Simulation summary

* tetragonal LaHfRh₂ (No. 123): DFT (r2SCAN) CIE 1976 lightness 78, redness (a*) -1, CIELAB b* 10, CIELAB chroma C* 10
* tetragonal YZrRhIr (No. 99): DFT (r2SCAN) CIE 1976 lightness 73, redness (a*) 2, CIELAB b* 7, CIELAB chroma C* 7
* cubic Ba₄Re₆O₁₉ (No. 197): DFT (r2SCAN) CIE 1976 lightness 50, redness (a*) 5, CIELAB b* 23, CIELAB chroma C* 23
* trigonal Sc₄CBi₂N (No. 164): DFT (r2SCAN) CIE 1976 lightness 77, redness (a*) 4, CIELAB b* 4, CIELAB chroma C* 6
* Sr2PdZn3 (Fmmm): DFT (r2SCAN) CIE 1976 lightness 85, redness (a*) -2, CIELAB b* 2, CIELAB chroma C* 3
* orthorhombic Fe₃Ni₄Zn (No. 47): DFT (r2SCAN) CIE 1976 lightness 82, redness (a*) 1, CIELAB b* 2, CIELAB chroma C* 2
* orthorhombic NiPd (No. 51): DFT (r2SCAN) CIE 1976 lightness 84, redness (a*) 1, CIELAB b* 2, CIELAB chroma C* 3
* monoclinic La₆Sb₃AsS₂ (No. 12): r²SCAN+rVV10 CIE 1976 lightness 63, redness (a*) -1, CIELAB b* -3, CIELAB chroma C* 3